First-principles data

r2SCAN run on Ru3AuAl4 (space group Pmmm) finished: distance to the convex hull = 0.0 meV per atom, E_coh = 5.31 eV/atom, DOS(EF) = 0.19 per eV per atom, bare Sommerfeld coefficient = 3.52 mJ/(mol K²), calculated density = 9.19 g/cc, heat of formation with spin-orbit effects included = -0.731 eV/atom
r2SCAN+U run on Cs3NiF7 (space group P4/mbm) finished: Cv (T = 50 K) = 98 J/(mol K), Cv (T = 100 K) = 153 J/(mol K), Cv (T = 200 K) = 210 J/(mol K), Cv (T = 298 K) = 236 J/(mol K), Cv (T = 600 K) = 263 J/(mol K), Cv (T = 1000 K) = 271 J/(mol K)
r2SCAN+U run on LaMnF5 (space group C2/c) finished: Cv (T = 50 K) = 45.5 J/(mol K), Cv (T = 100 K) = 93.1 J/(mol K), Cv (T = 200 K) = 139.3 J/(mol K), Cv (T = 298 K) = 156.1 J/(mol K), Cv (T = 600 K) = 169.4 J/(mol K), Cv (T = 1000 K) = 172.9 J/(mol K)
r2SCAN run on LaZnSi (space group P6_3/mmc) finished: distance to the convex hull = 0.0 meV per atom, E_coh = 4.08 eV/atom, DOS(EF) = 0.64 per eV per atom, bare Sommerfeld coefficient = 4.53 mJ/(mol K²), calculated density = 5.71 g/cc
PBEsol+DMFT run on Co2Ag (space group P-3m1) finished: electronic specific heat coefficient = 47.58 mJ/(mol K²)
PBEsol+DMFT run on PrFe2C2 (space group I4/mmm) finished: electronic specific heat coefficient = 8.180 mJ/(mol K²)
r2SCAN run on Mg3Zr4 (space group P63/m) finished: distance to the convex hull = 54 meV per atom, E_coh = 3.95 eV/atom, DOS(EF) = 0.79 per eV per atom, bare Sommerfeld coefficient = 13.09 mJ/(mol K²), calculated density = 4.58 g/cc
PBEsol+DMFT run on beta-titanium (Ti) finished: electronic specific heat coefficient = 7.075 mJ/(mol K²) [observed: Ti (P63/mmc): Sommerfeld coefficient = 3.383 mJ/(mol K²) (low-temperature heat capacity)]
PBEsol+DMFT run on Ba2CuAuO4 (space group P4/mmm), -3% biaxial strain in the (100) plane finished: electronic specific heat coefficient = 20.608 mJ/(mol K²)
PBEsol+DMFT run on Ti2Au (space group I4/mmm) finished: electronic specific heat coefficient = 3.312 mJ/(mol K²)
r2SCAN run on MgFeRh2 (space group P4/mmm) finished: distance to the convex hull = 0.0 meV per atom, E_coh = 4.72 eV/atom, DOS(EF) = 0.29 per eV per atom, bare Sommerfeld coefficient = 2.76 mJ/(mol K²), calculated density = 8.45 g/cc
r2SCAN run on Sc5InAl2 (space group I4/mcm) finished: distance to the convex hull = 46 meV per atom, E_coh = 4.11 eV/atom, DOS(EF) = 0.71 per eV per atom, bare Sommerfeld coefficient = 13.36 mJ/(mol K²), calculated density = 3.64 g/cc
r2SCAN run on U2Tc3Si5 (space group P4/mnc) finished: distance to the convex hull = 0.0 meV per atom, E_coh = 5.91 eV/atom, DOS(EF) = 0.69 per eV per atom, bare Sommerfeld coefficient = 16.2 mJ/(mol K²), calculated density = 9.18 g/cc, heat of formation with spin-orbit effects included = -0.617 eV/atom
r2SCAN run on RhPd7 (space group Fm-3m) finished: distance to the convex hull = 41 meV per atom, E_coh = 4.23 eV/atom, DOS(EF) = 1.41 per eV per atom, bare Sommerfeld coefficient = 26.56 mJ/(mol K²), calculated density = 11.82 g/cc
r2SCAN+rVV10 run on LiHgPO4 (space group P-42_1m) finished: phonon contribution to the entropy (T = 50 K) = 16.8 J/(mol K), phonon contribution to the entropy (T = 100 K) = 45.5 J/(mol K), phonon contribution to the entropy (T = 200 K) = 96.6 J/(mol K), phonon contribution to the entropy (T = 298 K) = 139.3 J/(mol K), phonon contribution to the entropy (T = 600 K) = 235.9 J/(mol K), phonon contribution to the entropy (T = 1000 K) = 317.8 J/(mol K)
r2SCAN run on Li2BiWO6 (space group R3) finished: distance to the convex hull = 96 meV per atom, E_coh = 4.98 eV/atom, DOS(EF) = 0.22 per eV per atom, bare Sommerfeld coefficient = 5.2 mJ/(mol K²), calculated density = 7.41 g/cc, heat of formation with spin-orbit effects included = -1.877 eV/atom
PBEsol+DMFT run on NbWSnP (space group Imm2) finished: electronic specific heat coefficient = 2.624 mJ/(mol K²)
r2SCAN run on LaPt2Si (space group Cmcm) finished: distance to the convex hull = 0.0 meV per atom, E_coh = 6.22 eV/atom, DOS(EF) = 0.57 per eV per atom, bare Sommerfeld coefficient = 5.32 mJ/(mol K²), calculated density = 11.57 g/cc, heat of formation with spin-orbit effects included = -1.209 eV/atom
PBEsol+DMFT run on RuGe2 (space group Pnnm) finished: electronic specific heat coefficient = 0.315 mJ/(mol K²)
first-order quasi-harmonic phonons in HSE06 (with r2SCAN's k-mesh correction) run on La2ThSi6CN10 (space group Cmm2) finished: αL (directional avg., 300 K, HSE06) = 3.3 ×10⁻⁶ K⁻¹, mean linear thermal expansion coefficient from 300 to 1000 K calculated with HSE06 = 4.6 ×10⁻⁶ K⁻¹, HSE06 Grüneisen parameter γ at 300 K = 0.75, HSE06-calculated thermal pressure slope αV·KT at 300 K = 1.55 MPa/K, KR (300 K, HSE06) = 154.9 GPa, Cp(300 K) from HSE06 = 316 J/(mol K)
r2SCAN+rVV10 run on Gd2C2BrCl (space group Cm) finished: distance to the convex hull = 1 meV per atom, E_coh = 5.85 eV/atom, DOS(EF) = 0.26 per eV per atom, bare Sommerfeld coefficient = 3.72 mJ/(mol K²), calculated density = 5.92 g/cc
r2SCAN run on MgPt5As (space group P4/mmm) finished: Cv (T = 50 K) = 65.1 J/(mol K), Cv (T = 100 K) = 121.8 J/(mol K), Cv (T = 200 K) = 157.5 J/(mol K), Cv (T = 298 K) = 166.6 J/(mol K), Cv (T = 600 K) = 172.2 J/(mol K), Cv (T = 1000 K) = 173.6 J/(mol K)
r2SCAN run on Ba3Cu2Ga3 (space group C2/m) finished: distance to the convex hull = 66 meV per atom, E_coh = 3.11 eV/atom, DOS(EF) = 0.65 per eV per atom, bare Sommerfeld coefficient = 12.24 mJ/(mol K²), calculated density = 5.44 g/cc
PBEsol+DMFT run on CaOsFeP2 (space group I-4m2) finished: electronic specific heat coefficient = 5.420 mJ/(mol K²)